Simulation summary

formula	space group	system	functional	result
trigonal Hf₅TaVC₃	P3m1, No. 156	at 3 GPa	PBEsol+DMFT	electronic heat capacity coefficient γ 34.06 mJ/(mol K²)
Sc12Fe6Ga	Im-3	-	r2SCAN	energy above hull 112 meV/atom; cohesive energy 4.22 eV/atom; states at Fermi level 0.88 per eV per atom; unenhanced Sommerfeld coefficient 39.3 mJ/(mol K²); density 4.25 g/cm³